formula & space group & functional & result \\
\hline
monoclinic In2ZnCl2F2 & C2/m & r2SCAN+rVV10 & 3p-projected electron count per Cl site in the occupied bands 5.6; centre of gravity of the occupied Cl 3p states with respect to the top of the valence band -3.65 eV; 2p-projected electron count per F site in the occupied bands 5.6; centre of gravity of the occupied F 2p states with respect to the top of the valence band -5.52 eV \\
hexagonal MgRb6O4 & P63mc & DFT (r2SCAN) & 4p-projected electron count per Rb site in the occupied bands 6.0; centre of gravity of the occupied Rb 4p states with respect to the top of the valence band -11.10 eV; 2p-projected electron count per O site in the occupied bands 5.5; centre of gravity of the occupied O 2p states with respect to the top of the valence band -0.66 eV \\